DFT results

Q: What does r2SCAN give for Ra3Tl2O5Cl2 (I4/mmm)?
A: The reflectance trough wavelength is 700 nm and the reflectance at the dip is 12 %.

Task: estimate the r2SCAN result for CuRu2Y4 (R-3m).
Answer: electronic density of states at the Fermi level N(E_F) 0.47 per eV per atom

Q: What does r2SCAN give for SnCu8Mg3 (R3m)?
A: The σ_abs/V for a small spherical nanoparticle in water at λ = 400–700 nm is 17 μm²/μm³ and the σ_abs/V for a small spherical nanoparticle in water at λ = 700–1350 nm is 4.4 μm²/μm³.

Task: estimate the r2SCAN result for Ni8Mg3Y (R3m).
Answer: modulus of rigidity (G) 62.5 GPa, elastic modulus (E) 162 GPa, Poisson's ratio 0.30, density ρ 6.52 g/cc, hydrostatic bulk modulus 135 GPa and A_U 0.16